We ran r2SCAN+rVV10 on copper aluminum ditelluride (space group Pmc21) and found that its volume of the unit cell is 216.4 Å³, its number of formula units Z is 2 and its volume per atom is 27.05 Å³.
When tetragonal magnesium fluoride is calculated with PBEsol, the cell volume V (6 atoms) is 65.36 Å³.